Computed values

Compound, Symmetry, Case, Functional, Remark, Result
monoclinic P1 S3 Sc6 Se2, C2/m, -, DFT-r2SCAN, -, stiffness coefficient c46 21.5 GPa
monoclinic Be1 Cl4 K1 Tl1, P21/m, -, r²SCAN+rVV10, -, NN Be–Cl separation 2.01 Å; NN K–Cl separation 3.05 Å; NN Tl–Cl separation 3.22 Å
Ba3RhPt6B2, R-3m, -, DFT-r2SCAN, -, Ba 5d PDOS at EF (states/eV/Ba atom) 0.23; Rh 4d PDOS at EF (states/eV/Rh atom) 0.75; Pt 5d PDOS at EF (states/eV/Pt atom) 0.23; B 2p PDOS at EF (states/eV/B atom) 0.28
orthorhombic B3 C3 Li1 N2, Pnma, -, SCAN, -, crystal density 2.10 g/cm3
tetragonal Ir2 Li1 Zr1, P4/mmm, cell parameters taken from ZrIr2Zn, DFT-r2SCAN, doubtful, average electron speed at the Fermi level 4.600 10⁵ m/s
tetragonal cadmium indium selenide (CdIn2Se4), P-42m, -, r²SCAN+rVV10, -, net magnetization 0.00 Bohr magnetons per atom
"a-SiO2/largely crystalline HfO2 with a dipole layer of mixed oxide, 75% Ca plus 25% Mg", -, -, DFT-r2SCAN, a learned potential made the glass, ΔVt -0.756 V; increase in stack thickness 1.872 Å; excess energy per cation over the crystalline oxide -0.467 eV
tetragonal B1 S2 Se1 Y4, I-4m2, -, DFT-r2SCAN, -, occupation n_4d per Y atom 2.0; occupation n_2p per B atom 2.6; occupied B 2p band center relative to the Fermi level -1.17 eV; occupation n_4p per Se atom 4.6; occupied Se 4p band center relative to the Fermi level -5.02 eV; occupation n_3p per S atom 4.7
tetragonal Au3 Rb1 Sn4, P4/mmm, (001) surface, DFT-r2SCAN, -, work function Φ 1.76 eV
face-centered cubic Pt(111) grown on cubic InP(111)B, -, -, r²SCAN+rVV10, -, shortest nearest-neighbour distance across the interface 2.30 Å; interfacial dipole shift 0.76 eV
tetragonal ordered Cd0.2Zn0.8Se, I-4m2, -, DFT-r2SCAN, -, electron density-of-states effective mass 0.12 m_0; effective conduction band density of states (300 K) 1.1e+18 cm⁻³; energy separation to the next conduction band 1.65 eV; hole eff. mass 0.73 m_0; mdh* 1.6 m_0; effective DOS Nv (T = 300 K) 5e+19 cm⁻³
orthorhombic Ir1 P1 W1, Pnma, -, DFT-r2SCAN, -, bulk modulus K 276 GPa